{"formula": "Pd3Al", "sg": "No. 140", "case": "Pb_{Al}, 1 in 8", "xc": "PET-OMat-S (machine-learned potential)", "substitution energy E_sub [eV]": 1.9}
{"formula": "Bi3AlO6", "sg": "No. 36", "xc": "DFT (r2SCAN)", "mean Bader atomic volume of bismuth [Å³]": 18.3, "mean Bader atomic volume of aluminum [Å³]": 3.8, "mean Bader atomic volume of oxygen [Å³]": 15.1}
{"formula": "YBiO3", "sg": "No. 62", "case": "Vac_{O}, site 8d at 0.18 0.57 0.66, in the growth that favours it most", "xc": "r2SCAN with HSE06 band edges", "remark": "further charges may be stable", "energy of defect formation with the Fermi level at the gap centre [eV]": 2.41}
{"formula": "AgCuIn2Sn2S8", "sg": "No. 44", "case": "conduction-band electrons", "xc": "HSE06 + spin-orbit coupling", "peak thermoelectric power factor per relaxation time at 300 K for a thermopower magnitude of 100 μV/K or more [×10¹⁰ W/(m K² s)]": 1.8, "peak thermoelectric power factor per relaxation time at 600 K for a thermopower magnitude of 100 μV/K or more [×10¹⁰ W/(m K² s)]": 12}
{"formula": "Pt5B2", "sg": "No. 15", "xc": "DFT (r2SCAN)", "formation energy from the elements [eV atom⁻¹]": -0.2}
{"formula": "La3CuAl", "sg": "No. 12", "xc": "DFT (r2SCAN)", "interband contribution to ε2 at 3 eV": 9.4, "interband contribution to ε2 at 5 eV": 5.1}
{"formula": "Hf2Fe3Si", "sg": "P63/mmc", "xc": "DFT (r2SCAN)", "mean atomic volume [A^3/atom]": 14}
{"formula": "crystalline Mo3AlN4 on a-Al2O3, interfacial oxygen 2 nm⁻²", "xc": "DFT (r2SCAN)", "remark": "a learned potential made the glass; this method failed its lab check", "EWF [eV]": 4.285}